Simulation summary

| Compound | Functional | Remark | Result |
|---|---|---|---|
| cubic LiCl(100) grown on antiperovskite Sr3BiN(110), fit 2 | r2SCAN+rVV10 | - | work of interfacial separation 0.476 J m-2; shortest interatomic distance across the interface 1.95 Å; interface dipole 0.909 eV |
| Cu(001)–NbN(001) (rock salt type) interface | r2SCAN+rVV10 | - | work of separation (WoS) 2.16 J m-2; Wad (capped at 2γ_metal) 2.16 J m-2; equilibrium contact angle 86 deg; separation between the metal and substrate slabs 2.33 Å |
| cubic TiN(100) grown on cubic GaSb(100) | r2SCAN+rVV10 | this method failed a lab check: work of separation | work of interfacial separation 1.09 J m-2 |
| orthorhombic Pt2Ge3(100) grown on hexagonal BaAg5(11-21) | r2SCAN+rVV10 | - | work of interfacial separation 1.96 J m-2; shortest interatomic distance across the interface 2.57 Å; Φ(Pt2Ge3) − Φ(BaAg5) 1.38 eV |
| tetragonal PbClF(001) grown on cubic Ge(100) | r2SCAN+rVV10 | - | work of interfacial separation 0.419 J m-2; shortest interatomic distance across the interface 3.45 Å; interface dipole 0.720 eV |
| tetragonal Sn(100) grown on C15 NdMg2(100) | r2SCAN+rVV10 | - | work of interfacial separation 2.08 J m-2; shortest interatomic distance across the interface 2.95 Å; Φ(Sn) − Φ(NdMg2) 0.971 eV |
| c-BN(110) grown on zircon-type HfSiO4(110) | r2SCAN+rVV10 | - | work of interfacial separation 1.21 J m-2; shortest interatomic distance across the interface 1.52 Å; interface dipole 1.47 eV |
| P-1 In4Sn3O12(001) on Cmce LaOS(111) | r2SCAN+rVV10 | - | work of interfacial separation 1.17 J m-2; shortest interatomic distance across the interface 2.13 Å; interface dipole 2.05 eV |